First-principles data

Crystal & Space group & Method & ω$_{log}$ [meV] & λ$_{L}$ (clean limit, r2SCAN) [nm] & r2SCAN superconducting coherence length in the clean limit [nm] & r2SCAN-calculated λ × mean-squared phonon energy [meV²] \\
\hline
orthorhombic Pd$_{4}$BH$_{2}$ & Cmmm & r2SCAN meta-GGA & 20.4 & 43 & 4514 & 1259 \\